First-principles data

| formula | space group | theory | remark | result | measured |
|---|---|---|---|---|---|
| Au2HfAl | Fm-3m | r2SCAN+D3 | - | lattice constant a 6.541 Å | a = 6.55 Å (Cu2AlMn type, from two-phase alloy of this nominal composition, X-ray powder diffraction) |
| CaMnP₂Rh | I4̄m2, tetragonal | optB86b-vdW | - | density of states within about 0.4 eV of the Fermi level 0.489 states/eV per atom | - |
| Cr₂S₂Sb | P2₁/m, monoclinic | r²SCAN | - | sizes of spin moments (with spin-orbit coupling, Cr) 2.59 μB | - |
| Br₄Nb | C2/m, monoclinic | r2SCAN + spin-orbit coupling | The undoped crystal's own electrons and holes change the coefficient by 10 μV/K or more up to 10¹⁸ per cm³ at 600 K and up to 10¹⁹ at 900 K, and the second set's often at heavier doping and lower temperature too. Those values, of which some even have their sign reversed, hang on the gap, and on giving electrons and holes the same relaxation time. r2SCAN usually makes a gap too narrow. HSE06 gives these bands a gap of 1.75 eV; The holes are so heavy that they may hop rather than move in bands, which the calculation assumes | undoped Seebeck coefficient (best conducting, 600 K) -936 μV/K; undoped Seebeck coefficient (best conducting, 900 K) -653 μV/K; undoped Seebeck coefficient (second, 600 K) -566 μV/K; undoped Seebeck coefficient (second, 900 K) -371 μV/K; undoped Seebeck coefficient (third, 600 K) -797 μV/K; undoped Seebeck coefficient (third, 900 K) -568 μV/K | - |